Simulation summary

According to r²SCAN+rVV10, rhombohedral Ag3SbTe3 (R-3) has a cell volume V (hexagonal axes, Z = 6) of 1140 Å³.
According to r²SCAN+rVV10, orthorhombic Ca2Tl3Bi3 (Pmmm) has a cell volume V of 235.0 Å³ and a number of formula units Z of 1.
According to DFT (r2SCAN), rock-salt LuBi (Fm-3m) has a cell volume V (Z = 4) of 238.6 Å³ and a volume per atom of 29.82 Å³.
At the PET-OMat-S (machine-learned potential) level, tetragonal ordered Mg0.5Hg0.5S (P-4m2) shows a cell volume V of 99.66 Å³, a number of atoms in the cell of 4 and a volume per atom of 24.92 Å³.